When a-FeSiB (atomic ratio Fe:Si:B = 81:5:14) is calculated with r²SCAN (remark: a learned potential made the glass), the density is 7.26 g/cm3. When KCdGaTe₃ (P1, No. 1) is calculated with LDA (remark: doubtful: it includes the strain energy of another functional's geometry), the ΔH_f is -0.44 eV atom⁻¹. When InGa4Al3P8 (R3m) is calculated with HSE06, the cell volume per atom is 21.1 Å^3/atom. We ran r²SCAN on CaRuZn (Imma, No. 74) and found that its Re ε_r at 633 nm wavelength is -6.2 and its imaginary part of the dielectric function at 633 nm is 20. We ran r²SCAN on Cu₂SnSeS₂ (Cmc2₁, No. 36) and found that its square root of the per-axis mean-square displacement (MSD) of Cu at 298 K is 0.132 angstrom, its square root of the per-axis mean-square displacement (MSD) of Sn at 298 K is 0.102 angstrom, its square root of the per-axis mean-square displacement (MSD) of Se at 298 K is 0.102 angstrom and its square root of the per-axis mean-square displacement (MSD) of S at 298 K is 0.104 angstrom. When Hf₃PTe₃ (I4₁32, No. 214) is calculated with r²SCAN, the shortest Hf–P distance is 2.57 angstrom and the shortest Hf–Te distance is 2.87 angstrom. We ran r²SCAN on TiRuRhGa (F-43m) and found that its 4s orbital population per Ga atom (occupied states) is 1.1, its barycentre of the filled part of the Ga 4s band referenced to the Fermi energy is -7.84 eV, its 4p orbital population per Ga atom (occupied states) is 2.3 and its barycentre of the filled part of the Ga 4p band referenced to the Fermi energy is -4.15 eV. We ran r²SCAN on Li2Ba3Si2 (Pbcm) and found that its formation energy relative to the convex hull is 24 meV per atom, its cohesive energy E_c is 3.02 eV atom⁻¹ and its density is 3.77 g/cm3.